Calculated properties

formula & space group & method & remark & result \\
\hline
orthorhombic Ta3W2Mo & Cmmm & EAM (force field) & - & cell volume V (24 atoms) 402.1 Å³; volume per atom 16.75 Å³ \\
tetragonal calcium magnesium silicide (CaMgSi) & P4/nmm & DFT (r2SCAN) & - & unit cell volume (Z = 2) 139.8 Å³ \\
rhombohedral InAlO2 & R-3m & r²SCAN+rVV10 & - & volume of the conventional unit cell (hexagonal axes, 12 atoms) 139.4 Å³; volume per atom 11.62 Å³ \\
orthorhombic PbGeSe2 & Pmc21 & DFT (LDA) & - & volume of the unit cell (8 atoms) 194.6 Å³; volume per atom 24.32 Å³ \\
monoclinic Sc5TaC4 & C2/m & DFT (r2SCAN) & - & volume of the conventional unit cell 297.0 Å³; number of formula units Z 2 \\
cubic YNiAu4 & F-43m & DFT (r2SCAN) & - & conventional cell volume 451.6 Å³; number of atoms in the cell 24; volume per atom 18.82 Å³ \\
orthorhombic RuPdPtNi & Pmmm & vdW-DF-cx & - & unit cell volume (4 atoms) 53.85 Å³; volume per atom 13.46 Å³ \\
SrLaCuS3 & Pnma & hybrid DFT (HSE06) & - & volume of the unit cell 538.1 Å³; number of formula units Z 4; volume per atom 22.42 Å³ \\
Mn2Zr2CSn2 & I4/mmm & DFT (r2SCAN) & doubtful & volume of the conventional unit cell (Z = 2) 253.0 Å³ \\
trigonal NaTlS & P3m1 & DFT (LDA) & - & cell volume (3 atoms) 73.92 Å³; volume per atom 24.64 Å³ \\
orthorhombic Cs2AuSb & Cmcm & rMS-RPBEl & - & cell volume V 749.1 Å³; number of formula units Z 4 \\
trigonal gallium sesquioxide (Ga2O3) & P3121 & DFT-PBEsol & - & unit cell volume 199.5 Å³; number of formula units Z 3; volume per atom 13.30 Å³ \\
orthorhombic ScW5 & Cmmm & DFT-PBEsol & - & conventional cell volume 193.1 Å³; number of atoms in the cell 12; volume per atom 16.09 Å³ \\
rhombohedral Cd3ZnSe2Te2 & R3m & r²SCAN+SOC & - & cell volume V (hexagonal axes) 727.4 Å³; number of formula units Z 3 \\
monoclinic Mg2Cd2ZnCuO6 & Cm & DFT-PBEsol & - & unit cell volume (24 atoms) 313.7 Å³ \\
beta-MoB2 & R-3m & DFT (r2SCAN) & - & unit cell volume (hexagonal axes, Z = 6) 164.1 Å³ \\
tetragonal MgAg3 & I4/mmm & DFT-PBEsol & - & unit cell volume (Z = 2) 135.6 Å³; volume per atom 16.95 Å³ \\
TiAl3-type Pd3In & - & DFT-PBEsol & - & unit cell volume (8 atoms) 125.1 Å³ \\
hexagonal Rh2Te & P-62m & DFT (r2SCAN) & - & volume of the unit cell 150.4 Å³; number of atoms in the cell 9 \\
trigonal Th2N2S & P-3m1 & hybrid DFT (HSE06) & - & volume of the unit cell (5 atoms) 96.02 Å³ \\
anti-Ruddlesden-Popper Ca4Sb2O & I4/mmm & PET-MAD-S 1.6 (machine-learned potential) & - & unit-cell volume (Z = 2) 357.9 Å³ \\
tetragonal Ca4LaIr & I4/m & DFT-PBEsol & - & unit cell volume 430.3 Å³; number of formula units Z 2 \\
cubic Y2Zr6SO & Fm-3m & DFT-PBEsol & - & cell volume V 850.1 Å³; number of formula units Z 4; volume per atom 21.25 Å³ \\
orthorhombic HfTiSi2O8 & Pmmm & PET-OMAD-S+D3(BJ) (machine-learned potential) & - & cell volume 115.0 Å³; number of formula units Z 1 \\
tetragonal potassium isocyanate (KOCN) & P4mm & DFT (r2SCAN) & - & unit-cell volume 67.16 Å³; number of atoms in the cell 4 \\
cubic PdSbSe & P213 & DFT (r2SCAN) & - & unit cell volume 260.8 Å³; number of atoms in the cell 12 \\
monoclinic Zn2Cd3SeTe4 & Cm & DFT (r2SCAN) & - & unit cell volume (20 atoms) 622.8 Å³ \\
orthorhombic zirconium monoboride (ZrB) & Pnma & DFT (r2SCAN) & - & unit cell volume (8 atoms) 108.7 Å³ \\
trigonal TiSnSe4 & P3m1 & PBE+D3(BJ) & - & conventional cell volume 141.2 Å³; number of formula units Z 1 \\
orthorhombic Cd3TeSe2 & Imm2 & DFT (r2SCAN) & - & unit cell volume (Z = 2) 369.5 Å³; volume per atom 30.79 Å³ \\
monoclinic LaAg40Sb7S32 & Cm & r²SCANh & - & unit cell volume 3422 Å³; number of formula units Z 2 \\
orthorhombic BiGaSe3 & Ama2 & rev-vdW-DF2 & - & cell volume V 585.6 Å³; number of formula units Z 4 \\